DFT results

AgBiS2 (#5) / r2SCAN+D4 / total spin moment: 0.00 μB/formula unit
SrZnAsF (#129) / r2SCAN / total spin moment: 0.00 μB/formula unit
Cd3BeS4 (#31) / r2SCAN / total spin moment: 0.00 μB/formula unit
Rb2Mn3S4 (Ibam) / r2SCAN+rVV10 / total spin moment: 0.00 μB/formula unit
KCO2F (#62) / PBE0 / total spin moment: 0.00 μB/formula unit
Ba5P (#123) / r2SCAN / total spin moment: 0.00 μB/formula unit
Mo2RePt3 (Pmma) / PBEsol / total spin moment: 0.00 μB/formula unit
InSnGeAs (#31) / r2SCAN+rVV10 / total spin moment: 0.00 μB/formula unit